Simulation summary

Sr2GaTaO6 (space group I4/m) by r2SCAN meta-GGA => vibrational entropy (50 K) 15 J/(mol K), vibrational entropy (100 K) 60 J/(mol K), vibrational entropy (200 K) 151 J/(mol K), vibrational entropy (298 K) 224 J/(mol K), vibrational entropy (600 K) 377 J/(mol K), vibrational entropy (1000 K) 499 J/(mol K)
Aurivillius-phase strontium bismuth tantalate (SrBi2Ta2O9) (space group Cmc21) by r2SCAN meta-GGA => vibrational entropy (50 K) 35 J/(mol K), vibrational entropy (100 K) 105 J/(mol K), vibrational entropy (200 K) 235 J/(mol K), vibrational entropy (298 K) 337 J/(mol K), vibrational entropy (600 K) 553 J/(mol K), vibrational entropy (1000 K) 724 J/(mol K); vs experimental value: standard entropy = 339.2 J/(mol K) (298.15 K, low-temperature heat capacity)
Ba3CaO6Pd (space group R-3c) by r2SCAN meta-GGA => vibrational entropy (50 K) 23 J/(mol K), vibrational entropy (100 K) 78 J/(mol K), vibrational entropy (200 K) 186 J/(mol K), vibrational entropy (298 K) 272 J/(mol K), vibrational entropy (600 K) 447 J/(mol K), vibrational entropy (1000 K) 583 J/(mol K)
S8V7 (space group P-1) by r2SCAN meta-GGA => vibrational entropy (50 K) 15 J/(mol K), vibrational entropy (100 K) 81 J/(mol K), vibrational entropy (200 K) 238 J/(mol K), vibrational entropy (298 K) 362 J/(mol K), vibrational entropy (600 K) 606 J/(mol K), vibrational entropy (1000 K) 794 J/(mol K)
B2GaMg2Rh5 (space group P4/mbm) by r2SCAN meta-GGA => vibrational entropy (50 K) 14 J/(mol K), vibrational entropy (100 K) 66 J/(mol K), vibrational entropy (200 K) 173 J/(mol K), vibrational entropy (298 K) 255 J/(mol K), vibrational entropy (600 K) 416 J/(mol K), vibrational entropy (1000 K) 540 J/(mol K)
moskvinite-(Y) (KNa2O15Si6Y) by r2SCAN meta-GGA => vibrational entropy (50 K) 32 J/(mol K), vibrational entropy (100 K) 112 J/(mol K), vibrational entropy (200 K) 280 J/(mol K), vibrational entropy (298 K) 428 J/(mol K), vibrational entropy (600 K) 765 J/(mol K), vibrational entropy (1000 K) 1055 J/(mol K)
AsIn3S3 (space group Cm) by r2SCAN+rVV10 => vibrational entropy (50 K) 44.8 J/(mol K), vibrational entropy (100 K) 101.5 J/(mol K), vibrational entropy (200 K) 190.4 J/(mol K), vibrational entropy (298 K) 252.7 J/(mol K), vibrational entropy (600 K) 369.6 J/(mol K), vibrational entropy (1000 K) 457.8 J/(mol K)
BaCaO6Ti2 (space group Amm2) by r2SCAN meta-GGA => vibrational entropy (50 K) 11 J/(mol K), vibrational entropy (100 K) 49 J/(mol K), vibrational entropy (200 K) 133 J/(mol K), vibrational entropy (298 K) 204 J/(mol K), vibrational entropy (600 K) 356 J/(mol K), vibrational entropy (1000 K) 478 J/(mol K)